| crystal | symmetry | functional | result |
|---|---|---|---|
| GdRh2B2C | I4/mmm | PBEsol | current-weighted MFP at 300 K 8.1 nm; transport spin polarization P (majority minus minority) 8 % |
| C14 TiZn<sub>2</sub> | - | PBEsol | current-weighted MFP at 300 K 5.4 nm; transport spin polarization P (majority minus minority) 0.0 % |
| GdTe3 | Cmcm | PBEsol | current-weighted MFP at 300 K 15 nm; absolute value of the transport spin polarization 0.0 % |